First-principles data

At the SevenNet-l3i5 (machine-learned potential) level, MoPd3Si2 (P4/mmm) shows a minimum optical phonon frequency ω_min at the Γ point (imaginary modes negative) of -47.08 cm^-1.
At the r2SCAN+U+rVV10 level, monoclinic Br6NaW (No. 15) shows a conduction-band effective mass of 1.60 mₑ.
According to r2SCAN+U, trigonal Ba3O9Pu2Sc (No. 156) has a formation energy of -3.39 eV/atom.
According to HSE06 hybrid DFT, the F 1s core level of BaAgSeF (P4/nmm) has a binding energy below the valence band edge of 682.68 eV.
According to r2SCAN shifted to the HSE06 gap, tetragonal BiInNi2Ti2 (No. 122) has a real part of the refractive index at 589 nm with the electric field perpendicular to c of 4.43 and a refractive index nc at 589 nm of 4.32.
At the r2SCAN + spin-orbit coupling level, monoclinic CdCu2S3SeSi (No. 8) (remark: The undoped crystal's own electrons and holes change the coefficient by 10 μV/K or more up to 10¹⁸ per cm³ at 900 K, and the second set's often at heavier doping and lower temperature too. Those values hang on the gap, and on giving electrons and holes the same relaxation time. r2SCAN usually makes a gap too narrow. HSE06 gives these bands a gap of 2.08 eV) shows an intrinsic σ/τ at 900 K of 0.0047 ×10¹⁸ per Ω m s.
At the r2SCAN+rVV10 level, orthorhombic ordered LaSe0.25S0.75 (No. 65) shows an electric field gradient Vzz at Se of -0.02 ×10²¹ V/m².
At the r2SCAN meta-GGA level, CuCoMn4S8 (F-43m) shows a real part of the relative permittivity at 633 nm of 4.4 and an imaginary part of the dielectric function at 633 nm of 7.3.